Simulation summary

According to r²SCAN, Au2Y3La (space group Pmc2_1) has a bulk modulus B of 61 GPa.

According to r²SCAN, CdAs (space group Pbca) has a volume of 24.0 Å^3/atom.

At the r²SCAN shifted to the HSE06 gap level, Tl2PbMnO6 (space group R3) shows an ordinary refractive index at 589 nm of 3.38 and a c-axis refractive index at 589 nm of 3.35.

According to r²SCAN, amorphous SiO2/largely crystalline HfO2 with an oxide layer of 75% Li and 25% Eu (remark: a learned potential made the glass) has a change in threshold voltage of -0.708 V, a Δt (thickness added to the stack) of 1.390 angstrom and a formation energy per cation from the crystalline oxide of -0.577 eV.